Calculations on VSr2O3N [No. 14] with r²SCAN yield a unit cell volume of 426.2 Å³ and a number of formula units Z of 4.